Calculated properties

C15 ZrFe2 | MACE-MPA-0 (machine-learned potential) | unit-cell volume: 353.0 Å³ | number of formula units Z: 8
WH2 (P63mc, No. 186) | r2SCAN meta-GGA | volume of the conventional unit cell (Z = 2): 41.82 Å³